Calculated properties

compound & symmetry & case & method & remark & result \\
\hline
D019 WCo$_3$ & - & -2% uniaxial strain along [0001] & PBEsol+DMFT & - & Sommerfeld constant 16.400 mJ/(mol K²) \\
BaMoRuP$_2$ & #119 & - & DFT-r2SCAN & - & energy above the convex hull 91 meV per atom; E$_{coh}$ 5.00 eV atom⁻¹; total DOS at the Fermi energy 0.60 per eV per atom; band-structure Sommerfeld coefficient γ$_{band}$ 7.05 mJ/(mol K²); theoretical density 6.36 g cm⁻³ \\
GeSb$_2$O$_5$ & #36 & - & a learned potential, harmonic, at constant volume, without any electrons' part, on a structure that the potential relaxed and DFT didn't & - & harmonic heat capacity at 298 K by a learned potential 152.8 J/(mol K) \\
Li$_2$ZrN$_2$ & #164 & - & DFT-r2SCAN & - & vibrational entropy at 50 K 2.5 J/(mol K); vibrational entropy at 100 K 11.5 J/(mol K); vibrational entropy at 200 K 40.5 J/(mol K); vibrational entropy at 298 K 71.0 J/(mol K); vibrational entropy at 600 K 143.0 J/(mol K); vibrational entropy at 1000 K 203.5 J/(mol K) \\
Hf$_2$VCN$_2$ & #156 & - & PBEsol+DMFT & - & Sommerfeld constant 7.050 mJ/(mol K²) \\
Ca3CuAu3 & C2/m & - & DFT-r2SCAN & - & energy above the convex hull 41 meV per atom; E$_{coh}$ 3.61 eV atom⁻¹; total DOS at the Fermi energy 0.48 per eV per atom; band-structure Sommerfeld coefficient γ$_{band}$ 7.98 mJ/(mol K²); theoretical density 7.90 g cm⁻³; ΔE$_f$ with SOC -0.698 eV atom⁻¹ \\
Ni$_5$PdTe$_{12}$ & #12 & - & r2SCAN+rVV10 & - & energy above the convex hull 13 meV per atom; E$_{coh}$ 3.53 eV atom⁻¹; total DOS at the Fermi energy 0.46 per eV per atom; band-structure Sommerfeld coefficient γ$_{band}$ 19.4 mJ/(mol K²); theoretical density 7.52 g cm⁻³; ΔE$_f$ with SOC -0.250 eV atom⁻¹ \\
ScRuIn & Cmcm & - & DFT-r2SCAN & - & energy above the convex hull 20 meV per atom; E$_{coh}$ 4.73 eV atom⁻¹; total DOS at the Fermi energy 0.20 per eV per atom; band-structure Sommerfeld coefficient γ$_{band}$ 1.38 mJ/(mol K²); theoretical density 7.77 g cm⁻³ \\
melt-quenched amorphous Ga$_{20}$Ge$_{16}$Se$_{14}$S$_{50}$ & - & - & r2SCAN+rVV10 & a learned potential made the glass & vibrational entropy at 300 K 3.86 k_B per atom; ZPE 38.9 meV per atom \\
CaIn$_6$ & #125 & - & DFT-r2SCAN & - & E$_{coh}$ 2.60 eV atom⁻¹; total DOS at the Fermi energy 0.37 per eV per atom; band-structure Sommerfeld coefficient γ$_{band}$ 6.09 mJ/(mol K²); theoretical density 6.32 g cm⁻³ \\
tetragonal VIr & - & +5.4% shear strain between [110] and [001] & PBEsol+DMFT & - & Sommerfeld constant 6.626 mJ/(mol K²) \\
BeGeP$_2$ & #122 & temperature: 300 & self-consistent phonons (a learned potential corrected by r2SCAN, on DFT's structure as the potential relaxed it when warm) & - & vibrational free energy at room temperature from SCPH with an r2SCAN-corrected potential 36.2 meV per atom; SCPH phonon entropy S$_{ph}$(300 K) from an ML potential with an r²SCAN correction 77.6 J/(mol K); lowest temperature of dynamical stability from SCPH with an r2SCAN-corrected MLIP 0.0 K; anharmonicity measure σ^A at room temperature without zero-point motion (SCPH, r2SCAN-corrected potential) 0.15 \\